Calculated properties

1. Ni2CoNpO8 (Cmmm): HSE06 highest Ni on-site moment magnitude within atom-centered spheres 1.78 μB, highest O on-site moment magnitude within atom-centered spheres 0.74 μB, highest Co on-site moment magnitude within atom-centered spheres 0.21 μB
2. trigonal Ca₂Ba₂O₂SeTe (P3m1, no. 156): PBEsol Θ_D (elastic) 216.4 K
3. Y3CuSiS7 (P63), Cr on Cu's site: r2SCAN with HSE06 band edges (remark: further charges may be stable) full width at half maximum of the emission band at room temperature for hole capture at charge +1 0.44 eV
4. monoclinic BiLaKCsTe₄ (P2/m, no. 10): PET-OMat-S+D3(BJ) (machine-learned potential) average volume per atom 39.6 A^3/atom
5. MgHfO3 (R32): WC calculated E_g 4.06 eV
6. monoclinic In₃Se₂S₂ (C2/m, no. 12): r2SCAN+rVV10 interband ε_2 at 3 eV 4.2, interband ε_2 at 5 eV 9.0
7. Y6C3OS2 (C2/m): r²SCAN real permittivity ε′ at 633 nm 7.6, ε_2 at 633 nm 7.2
8. monoclinic Ce₄B₄At₅ (C2/m, no. 12): r2SCAN+rVV10 number of electrons in occupied 5d states per Ce atom 2.0, cerium 5d band centre (filled states only, valence band top at zero) -3.21 eV, number of electrons in occupied 4f states per Ce atom 1.2, cerium 4f band centre (filled states only, valence band top at zero) -0.58 eV, number of electrons in occupied 2p states per B atom 2.4, boron 2p band centre (filled states only, valence band top at zero) -3.71 eV
9. monoclinic Pd₇Er₃P₄ (C2/m, no. 12): r²SCAN plasma frequency ω_p 2.58 eV, v_F,rms 2.76 ×10⁵ m/s, product of electrical resistivity ρ and carrier mean free path λ 22.7 ×10⁻¹⁶ Ω m², minimum plasma energy ħω_p 2.14 eV, largest principal value of ω_p 2.93 eV, ρλ along the most favorable axis 18.3 ×10⁻¹⁶ Ω m²
10. Ca2ScWO6 (P21/c): r2SCAN+U and HSE06 static ε_r 25.0
11. CdTe (100)/ZnSnSb₂ (100) stack, fit 3: r2SCAN+rVV10 with HSE06 band edges (remark: not checked against measurements) E_v(CdTe) - E_v(ZnSnSb₂) -1.10 eV, E_c(CdTe) - E_c(ZnSnSb₂) -0.17 eV
12. zinc blende gallium arsenide (F-43m, no. 216), Ru interstitial: r2SCAN with HSE06 band edges (+2/+1) CTL above the VBM 0.24 eV, (+2/+1) CTL below the CBM 1.11 eV
13. CaF2 (Fm-3m), at 600 K: r²SCAN cubic anharmonic force as a percentage of the harmonic force at classical thermal displacements 28, percentage contribution of four-phonon processes to the scattering of heat-carrying phonons 21, coherence contribution to lattice thermal conductivity in percent 11
14. monoclinic AgYSrS₃ (C2/m, no. 12): r²SCAN (remark: has imaginary modes) most imaginary phonon frequency -18 cm⁻¹, maximum phonon wavenumber 314 cm⁻¹, frequency of the uppermost LO branch as q → 0 314 cm⁻¹
15. monoclinic Zn₂Co₂La₂C (C2/m, no. 12): r²SCAN plasma frequency ω_p 2.13 eV, v_F,rms 2.51 ×10⁵ m/s, product of electrical resistivity ρ and carrier mean free path λ 29.1 ×10⁻¹⁶ Ω m², minimum plasma energy ħω_p 1.63 eV, largest principal value of ω_p 2.78 eV, ρλ along the most favorable axis 18.1 ×10⁻¹⁶ Ω m²
16. monoclinic YSeO₃F (P2₁/m, no. 11), missing O atom, on the 2e position, fractional coordinates 0.08, 0.25, 0.48: r2SCAN with HSE06 band edges (remark: further charges may be stable) free-to-bound emission linewidth at room temperature (electron capture in charge state +1) 0.70 eV